DFT results

## TcB3O8 in P21
r²SCAN+rVV10 results
unit cell volume (48 atoms): 600.0 Å³

## BeTe in P42/mnm
r²SCAN results
unit cell volume: 190.6 Å³
number of formula units Z: 4

## chalcopyrite TlCuSe2
PBEsol results
unit cell volume (Z = 4): 402.7 Å³

## NiLiP2O7 in C2, no. 5
SevenNet-0 (machine-learned potential) results
conventional cell volume: 241.7 Å³
number of atoms in the cell: 22
volume per atom: 10.98 Å³

## 4H-SnS2
rev-vdW-DF2 results
volume of the unit cell: 138.8 Å³
number of formula units Z: 2
volume per atom: 23.14 Å³

## (C2H6O)(Cl2) in Cm, no. 8
r²SCAN+D4 results
unit-cell volume (22 atoms): 265.3 Å³

## MoCuK2F6 in P21/c, no. 14
r²SCAN+U results
unit cell volume (20 atoms): 305.6 Å³

## Al2In2P3As in P-4m2, no. 115
PBEsol results
volume of the unit cell: 186.8 Å³
number of atoms in the cell: 8
volume per atom: 23.35 Å³

## PdScGe in P-62m, no. 189
HSE03 results
unit cell volume: 154.1 Å³
number of atoms in the cell: 9
volume per atom: 17.13 Å³

## MgCr2O4 in Fd-3m
PBEsol results
unit cell volume (Z = 8): 570.1 Å³
volume per atom: 10.18 Å³

## chalcopyrite GaAgS2 in I-42d, no. 122
PBEsol results
volume of the conventional unit cell (16 atoms): 334.8 Å³
volume per atom: 20.92 Å³

## shcherbinaite (V2O5)
B3LYP results
unit cell volume (14 atoms): 205.1 Å³
volume per atom: 14.65 Å³

## MoTa7 in I4/mmm, no. 139
r²SCAN results
cell volume V: 282.9 Å³
number of formula units Z: 2

## Co2RhLa6 in P-31m, no. 162
r²SCAN results
volume of the unit cell (9 atoms): 294.7 Å³
volume per atom: 32.74 Å³

## beta-Ti
N12-SX results
volume of the conventional unit cell (2 atoms): 34.76 Å³

## Ti2AlGaO6 in R3
PBEsol results
unit cell volume (hexagonal axes): 295.3 Å³
number of atoms in the cell: 30
volume per atom: 9.842 Å³

## In3Os in P42/mnm, no. 136
PET-OMat-S (machine-learned potential) results
volume of the conventional unit cell (Z = 4): 372.3 Å³

## MoWN2 in P3m1, no. 156
r²SCAN results
conventional cell volume: 161.7 Å³
number of formula units Z: 4

## CsCl2F in P4/mmm, no. 123
r²SCAN+rVV10 results
cell volume V (4 atoms): 118.0 Å³

## VYO4 in Cmcm, no. 63
r²SCAN results
volume of the unit cell: 357.8 Å³
number of atoms in the cell: 24

## Ba2PtTiO6 in Fm-3m
HSE06 results
unit cell volume (40 atoms): 508.0 Å³

## GaCuMg4O6 in P2/m, no. 10
PBEsol results
unit cell volume (12 atoms): 115.1 Å³
volume per atom: 9.593 Å³

## ScGaAlN3 in Imm2
r²SCAN results
unit-cell volume (Z = 2): 117.4 Å³

## Y6Zn3Al2Ga in Immm
PBEsol results
volume of the conventional unit cell (24 atoms): 532.8 Å³
volume per atom: 22.20 Å³